Calculated properties

RuPt2Ni2Co5 [P4mm] by PBEsol → unit cell volume (Z = 1) 118.5 Å³
NbN [R3m] by PBEsol → unit cell volume (hexagonal axes) 127.0 Å³, number of formula units Z 6
Mg4W2O9 [C2/c] by r2SCAN+U → unit cell volume (60 atoms) 642.0 Å³, volume per atom 10.70 Å³
Ca3AcCu3Si3 [P21/m] by r²SCAN → unit cell volume (20 atoms) 454.6 Å³, volume per atom 22.73 Å³